orthorhombic iodine by vdW-DF-cx -> unit cell volume 310.7 Å³, number of atoms in the cell 8
cubic Mg3PbSe4 [P-43m] by DFT-LDA -> unit cell volume 224.6 Å³, number of atoms in the cell 8
rhombohedral Sn2Pb3Si3 [R3m] by DFT (r2SCAN) -> unit cell volume (hexagonal axes, 24 atoms) 689.5 Å³
monoclinic Ga5AlN6 [Cm] by DFT (PBE) -> unit cell volume 277.7 Å³, number of formula units Z 2